Computed values

Q: What does r2SCAN give for FeGa$_2$Al (space group P4$_2$/m)?
A: The formation energy is -0.1 eV/atom.

In the lab, FeAl2 (P-1) shows a formation enthalpy of -81.59 kJ/mol (298 K).
Q: What does r2SCAN give for FeAl$_2$ (space group Fd$\bar{3}$m)?
A: The formation energy is -0.2 eV/atom.